Simulation summary

When the Se 3d core level of Li8N2Se in I41md (reference: 2H-NbSe2, in space group 194) is calculated with r2SCAN, the VBM-referenced binding energy (BE) is 53.85 eV, the shift in binding energy is 0.75 eV, the initial-state contribution to the core-level shift is -0.23 eV and the final-state contribution to the core-level shift is 0.98 eV.
When CaRu2O6 in Pnma is calculated with r2SCAN, the hull distance is 0.0 meV atom⁻¹, the cohesive energy is 5.18 eV per atom and the crystallographic density Dx is 5.38 g/cm3.
When tungsten aluminum selenide (WAlSe4) in #65 is calculated with PBEsol, the lowest optical-branch frequency at the BZ center (negative for an imaginary mode) is -97.71 1/cm.
We ran rMGGAC on Ga2Si2Se7 in #12 and found that its hole conductivity effective mass (directional harmonic mean) is 0.956 m_e.
When amorphous Ge28As23Te30Se19 is calculated with r2SCAN (remark: a learned potential made the glass), the dielectric constant κ (static) is 18.920.
We ran r2SCAN on a-Fe36Co34B30 (at.%) (remark: a learned potential made the glass) and found that its mass density ρm is 7.58 g/cm3.
We ran r²SCAN+rVV10 on the SrZn2P2(0001)/Na2HgO2(001) interface and found that its separation work is 0.62 J/m2, its minimum atom–atom distance between film and substrate is 2.12 angstrom and its interface dipole barrier is 2.33 eV.
When cesium potassium uranium chloride (CsKUCl6) in #163 is calculated with r²SCAN+U, the E_form is -2.22 eV per atom.
We ran r²SCAN+rVV10 on Al5S8 in F-43m and found that its maximum local moment m_max is 0.15 μ_B, its μ_0M_s is 0.05 T, its absolute value of the spin polarization at EF is 67 % and its FM stabilisation energy against the most favourable competing order is 4 meV per magnetic atom.
When tavorite V(PO4)F is calculated with r²SCAN+rVV10, quasi-harmonic to first order, the mean linear CTE (300–1000 K, r2SCAN) is 7.3 ×10⁻⁶ K⁻¹, the r2SCAN thermal pressure coefficient at room temperature is 1.10 MPa/K, the Grüneisen parameter γ at room temperature (r2SCAN+vdW) is 0.455 and the direction-averaged linear expansion coefficient αL(300 K) computed with the r2SCAN functional is 5.8 ×10⁻⁶ K⁻¹.
We ran r²SCAN with HSE06 band edges on a Ge-on-Mg antisite defect (GeMg) in Mg2Ge3O8 in #12 (at the chemical potential limit most favorable to the defect) (remark: further charges may be stable) and found that its E_f(q = +2, EF = E_VBM) is -5.15 eV, its E_f(q = +1, EF = E_VBM) is -1.40 eV and its E_f(q = 0, EF = E_VBM) is 2.02 eV.
We ran r²SCAN+rVV10 on SrP in P-62m and found that its mean atoms-in-molecules (AIM) charge on Sr is 1.41 e and its mean atoms-in-molecules (AIM) charge on P is -1.41 e.
We ran r2SCAN on the Pd-Au-Al compound Pd12Au6Al in #148 and found that its D(EF) with spin-orbit interaction is 0.79 per eV per atom.
When the Ba-Au-Sn compound BaAuSn3 in #107 is calculated with r2SCAN, the per-axis rms displacement of Ba atoms from equilibrium at 0 K is 0.045 angstrom, the per-axis rms displacement of Au atoms from equilibrium at 0 K is 0.039 angstrom and the per-axis rms displacement of Sn atoms from equilibrium at 0 K is 0.041 angstrom.
When Fe3Ni2Pd2 in Cmmm is calculated with r2SCAN, the Fe 3d PDOS at EF (states/eV/Fe atom) is 0.73, the Ni 3d PDOS at EF (states/eV/Ni atom) is 0.44 and the Pd 4d PDOS at EF (states/eV/Pd atom) is 0.19.
We ran HSE06 on Ba3P2O2Se6 in #164 (-1.5% (0001) biaxial strain) and found that its calculated energy band gap is 1.92 eV.